First-principles data

1. Ag₆CsRbS₃Te (Cm): MACE-MPA-0 (machine-learned potential) volume of the unit cell 803.7 Å³, number of formula units Z 2, volume per atom 33.49 Å³
2. AlGa₅P₆ (P3m1): PET-MAD-S 1.6 (machine-learned potential) volume of the unit cell (12 atoms) 243.2 Å³
3. BaO₆SrZr₂ (Cmmm): HSE06 volume of the unit cell (20 atoms) 287.0 Å³
4. AlIrRhTi (I4̄m2): r²SCAN volume of the unit cell (8 atoms) 113.0 Å³, volume per atom 14.13 Å³
5. NiO₆Pr₂Zr (P2₁/c): r²SCAN+U volume of the unit cell 260.2 Å³, number of formula units Z 2
6. Ga₂PtZr (Cmcm): MACE-MPA-0 (machine-learned potential) volume of the unit cell 273.6 Å³, number of atoms in the cell 16
7. CaF₄OV (Fdd2): PBE+U volume of the unit cell 1721 Å³, number of atoms in the cell 112
8. Co5CuAl6 (Cmmm): EAM (force field) volume of the unit cell (24 atoms) 315.7 Å³
9. Al₂O₅V (I4₁/amd): PBE+U volume of the unit cell (32 atoms) 368.3 Å³
10. CsCl-type CdSr: PBEsol volume of the unit cell (2 atoms) 62.88 Å³
11. MgO₆Y₂Zr (P2₁/c): r²SCAN volume of the unit cell (Z = 2) 244.0 Å³, volume per atom 12.20 Å³
12. STe₄Zn₅ (Imm2): PBEsol volume of the unit cell 519.2 Å³, number of atoms in the cell 20
13. Ga₃K₂Mg₃ (R3m): PBEsol volume of the unit cell (hexagonal axes, Z = 3) 550.5 Å³
14. TaW3 (Fm-3m): r²SCAN volume of the unit cell (Z = 4) 260.8 Å³, volume per atom 16.30 Å³
15. Mg₃MoN₄ (I4̄2m): r²SCAN volume of the unit cell (Z = 2) 205.6 Å³
16. AgAu₂Zn (P4/mmm): HSE06 volume of the unit cell 66.88 Å³, number of formula units Z 1
17. Mn₃Pd₄Pt (Cmmm): r²SCAN volume of the unit cell (Z = 2) 237.8 Å³, volume per atom 14.86 Å³
18. LiNaSe₄SiZn (Pc): r²SCAN volume of the unit cell 397.7 Å³, number of formula units Z 2
19. CdZn6S7 (R3m): MACE-MPA-0 (machine-learned potential) volume of the unit cell (hexagonal axes) 881.7 Å³, number of atoms in the cell 42
20. breithauptite (NiSb) (P63/mmc): MACE-MPA-0 (machine-learned potential) volume of the unit cell 71.00 Å³, number of atoms in the cell 4
21. SrLaPt2Ge6 (Amm2): HISS volume of the unit cell (Z = 2) 401.6 Å³, volume per atom 20.08 Å³
22. AlLaMgY (P4mm): r²SCAN volume of the unit cell 109.9 Å³, number of atoms in the cell 4
23. GePb₂Sn (P3m1): PBE volume of the unit cell 141.6 Å³, number of formula units Z 1
24. Br₂Ca₂ClO₂ (Cm): PBEsol volume of the unit cell 309.0 Å³, number of formula units Z 2
25. GaMg₂N₄Sb (Pc): r²SCAN+rVV10 volume of the unit cell (Z = 2) 204.8 Å³
26. NbSe₄Y (I4₁/a): revTPSS volume of the unit cell (24 atoms) 630.7 Å³, volume per atom 26.28 Å³
27. AsO₆SiY (P312): r²SCAN volume of the unit cell (9 atoms) 96.30 Å³, volume per atom 10.70 Å³
28. InAl3P3As (Pm): GFN1-xTB (tight binding) volume of the unit cell (8 atoms) 181.0 Å³
29. Au₆Rb₂SiSn (R3m): PET-OMat-S (machine-learned potential) volume of the unit cell (hexagonal axes) 790.8 Å³, number of formula units Z 3
30. Sr5MoCr4O15 (P1): PBE+U volume of the unit cell 302.5 Å³, number of atoms in the cell 25
31. GaH₅K₂ (P4/mmm): PET-MAD-S 1.6+D3(BJ) (machine-learned potential) volume of the unit cell (Z = 1) 121.1 Å³
32. C₂Zr₃ (C2/m): PET-MAD-S 1.6 (machine-learned potential) volume of the unit cell 319.5 Å³, number of atoms in the cell 20, volume per atom 15.97 Å³